MgSO4 (I41/amd) by DFT-HSE06 => total magnetization 0.00 μB per formula unit
RbMoF6 (No. 71) by r²SCAN+U => total magnetization 1.00 μB per formula unit
EuC2 (C2/c) by r²SCAN+SOC (remark: other calculations of this phase find no net moment) => total magnetization 6.79 μB per formula unit
γ-TiAl (P4/mmm) by DFT-r2SCAN => total magnetization 0.00 μB per formula unit
CrCl2 (No. 71) by r²SCAN+rVV10 => total magnetization 0.00 μB per formula unit
SrCdHf2O6 (No. 26) by DFT-r2SCAN => total magnetization 0.00 μB per formula unit
Ta5GeSi2 (I4/mcm) by DFT-r2SCAN => total magnetization 0.00 μB per formula unit
kalsilite-type KFeSiO4 by DFT-PBE => total magnetization 0.00 μB per formula unit
Sm3Ru2GaGe2 (Cmcm) by DFT-r2SCAN (remark: 4f moments left out) => total magnetization 0.00 μB per formula unit
CdZn3 (No. 194) by r²SCAN+rVV10 => total magnetization 0.00 μB per formula unit
Na3YF6 (No. 2) by DFT-r2SCAN => total magnetization 0.00 μB per formula unit
KNaMgGeO4 (No. 7) by DFT-r2SCAN => total magnetization 0.00 μB per formula unit